formula, symmetry, case, functional, calculated E_g [eV], observed
Ba2 F1 N1, R-3m, +2.4% biaxial strain in the (0001) plane, HSEsol+SOC, 1.8, -
Ba1 Cd1 H1 P1, R-3m, -, HSE06 hybrid DFT, 1.4, -
Fe1 O4 Sb1, I41md, -, HSE06 hybrid DFT, 2.9, -
Al3 Ti1, Pmmm, -, HSEsol, 0.0, "Al3 Ti1 (phase not stated): band gap 0 eV (metallic, no gap)"
Sr2SnS3Se, Ama2, -, GW (G₀W₀@r²SCAN), 3.8, -
As2 Ge1 Si1, P2/m, -, DD-RSH-CAM with spin-orbit coupling, 2.4, -
Cl4 Li1 V1, P-1, -, HSE06 hybrid DFT, 2.7, -
LaRu2GeSi, I4mm, "+2.25% biaxial strain in the (001) plane, other dimensions held", PBEsol+DMFT, 0.0, -
Hf5 O14 Pb2 Zr1, Pm, -, r2SCAN meta-GGA, 3.5, -
Hg1 Pb1 Se2, P-4m2, on the lattice of CdHgSe2, r²SCAN50, 2.9, -
In1 Mg2 Rh3, P4/mmm, -, HSE06 hybrid DFT, 0.0, -
Ga5 In1, Cmmm, -, r2SCAN meta-GGA, 0.0, -